Pm-3m HfIr3(111) on R-3m NaScO2(0001) | r2SCAN+rVV10 | minimum distance across the interface d_min: 2.93 Å | interface dipole: 2.89 eV
Na3BaAs2 in #71 | r2SCAN+rVV10 | electron effective mass along c: 0.34 mₑ | electron effective mass me* along the b direction: 0.74 mₑ | conduction-band effective mass along a: 1.3 mₑ